Computed values

CsPbBr3 (cesium lead bromide) in Amm2 by PBEsol => calculated bandgap energy 1.64 eV
AgSbO3 (silver antimonate) in C2/m by HSE06 => calculated bandgap energy 1.69 eV; vs experimental value: AgSbO3 (phase not stated): band gap = 2.3 eV
F7Rb2Tc in Pmmn by HSE06 => calculated bandgap energy 3.93 eV
Al5AsN2P2 in I-4m2, at a pressure of 3 GPa by HSE06 => calculated bandgap energy 1.81 eV